Calculated properties

compound  space group  theory  mean electron effective mass [m_e]
Mn7V5O16  P21/c  r2SCAN+U  2.20